First-principles data

Calculations on Si2CSn (space group Fmm2) with PET-MAD-S 1.6 (machine-learned potential) yield a bulk modulus of 100 GPa.
With r2SCAN+D3, we obtain for Nb2Sb3S4 (space group P2_1/m) a bulk modulus of 55 GPa.
Calculations on CuSrSi (space group P-6m2) with r2SCAN meta-GGA yield a bulk modulus of 63 GPa.
Calculations on Al7Os4Ge (space group P4mm) with r2SCAN meta-GGA yield a bulk modulus of 204 GPa.
With r2SCAN meta-GGA, we obtain for Ti2CuSe4 (space group Fd-3m) a bulk modulus of 82 GPa.
Calculations on V2Y2Si2C (space group C2/m) with r2SCAN meta-GGA yield a bulk modulus of 121 GPa.
Calculations on BiSc2Se (space group R3m) with r2SCAN meta-GGA yield a bulk modulus of 71 GPa.
With r2SCAN meta-GGA, we obtain for Ga12PdY4 (space group Im-3m) a bulk modulus of 86 GPa.
With r2SCAN meta-GGA, we obtain for marcasite-type NiSb2 a bulk modulus of 96 GPa.
Calculations on Ir4MgBa2Ge4 (space group Cmcm) with r2SCAN+rVV10 yield a bulk modulus of 117 GPa.
With r2SCAN+U, we obtain for BaCr(PO4)2 (space group P-3) a bulk modulus of 60 GPa.
In the lab, PbMg2 (Fm-3m) shows a bulk modulus of 38.6 GPa (Voigt average from measured stiffnesses). Calculations on antifluorite PbMg2 with r2SCAN meta-GGA yield a bulk modulus of 42 GPa.
With SevenNet-0 (machine-learned potential), we obtain for Ru4Y3Sb (space group R-3m) a bulk modulus of 131 GPa.
With r2SCAN+rVV10, we obtain for PTeCl9 (space group Ima2) a bulk modulus of 14 GPa.
With r2SCAN meta-GGA, we obtain for Pb(OH)I (space group Pnma) a bulk modulus of 25 GPa.
Calculations on ordered FeTe0.5Se1.5 (space group Pm) with r2SCAN meta-GGA yield a bulk modulus of 57 GPa.
Calculations on Ca2AgTeO6 (space group P1) with r2SCAN meta-GGA yield a bulk modulus of 102 GPa.
With DFT (PBEsol), we obtain for HfTiSi (space group Fmmm) a bulk modulus of 146 GPa.
With SevenNet-l3i5 (machine-learned potential), we obtain for Si5C3Ge2 (space group Imm2) a bulk modulus of 105 GPa.
Calculations on InAl2PSb2 (space group Imm2) with DFT (PBEsol) yield a bulk modulus of 58 GPa.
Calculations on CaHg2 (space group P6/mmm) with r2SCAN meta-GGA yield a bulk modulus of 46 GPa.
Calculations on NiH3 (space group Pm-3m) with MACE-MPA-0 (machine-learned potential) yield a bulk modulus of 195 GPa.
With r2SCAN meta-GGA, we obtain for Pt2Ir3La (space group P6/mmm) a bulk modulus of 226 GPa.
With r2SCAN+U, we obtain for MgMoF6 (space group R-3) a bulk modulus of 22 GPa.